{"formula": "Ag2YLu4Na3O10", "sg": "R-3m", "xc": "r2SCANh", "cell volume V (hexagonal axes) [Å³]": 850.2, "number of formula units Z": 3, "volume per atom [Å³]": 14.17}
{"formula": "HfNbCu", "sg": "P4/nmm", "xc": "mBEEF", "unit cell volume [Å³]": 100.1, "number of formula units Z": 2}
{"formula": "GeB2O4", "sg": "Pna2_1", "xc": "DFT (r2SCAN)", "volume of the unit cell (28 atoms) [Å³]": 266.8}
{"formula": "Ni2BaRaO6", "sg": "Pmmn", "xc": "r2SCAN+U", "volume of the unit cell (20 atoms) [Å³]": 272.2}